DFT (PBEsol) gives Mg$_3$Al$_3$Sb$_3$SO$_2$ [Cm, No. 8] a unit cell volume of 528.1 Å³, a number of atoms in the cell of 24 and a volume per atom of 22.00 Å³.
DFT (PBE) predicts that CsCl-type caesium fluoride [Pm$\bar{3}$m, No. 221] has a unit cell volume (2 atoms) of 50.72 Å³.